| crystal | space group | case | functional | maximum p-type thermoelectric figure of merit at 600 K (κL scaled from 300 K) |
|---|---|---|---|---|
| NiBi2O4 | #130 | temperature: 300 | derived from AMSET without the carriers' screening of phonons (r²SCAN's bands fitted to HSE06's, with spin-orbit coupling), and from the phonons' Boltzmann equation (r²SCAN+U) | 0.12 |